Calculated properties

GGA-PBEsol run on YTi3B2 (#191) finished: unit-cell volume = 89.88 Å³, number of atoms in the cell = 6, volume per atom = 14.98 Å³
r2SCAN+rVV10 run on 3C-SiC (F-43m) finished: volume of the conventional unit cell = 82.44 Å³, number of formula units Z = 4
r2SCAN meta-GGA run on Rh3Pd5Zn6Te (#25) finished: unit-cell volume (15 atoms) = 222.8 Å³, volume per atom = 14.85 Å³
rev-vdW-DF2 run on Sb2B3N3P2 (#160) finished: unit cell volume (hexagonal axes) = 364.6 Å³, number of atoms in the cell = 30
PET-OMat-S (machine-learned potential) run on Ga2AlP2As (Imm2) finished: cell volume (Z = 2) = 261.0 Å³
HSE06 hybrid DFT run on Zr4InGeN2 (P-6m2) finished: volume of the conventional unit cell = 131.9 Å³, number of atoms in the cell = 8
PET-OMAD-S (machine-learned potential) run on LiGaSnSe4 (Aem2) finished: cell volume V (Z = 4) = 709.8 Å³, volume per atom = 25.35 Å³
PET-OMAD-S (machine-learned potential) run on zinc-blende MgO finished: unit-cell volume = 96.08 Å³, number of atoms in the cell = 8, volume per atom = 12.01 Å³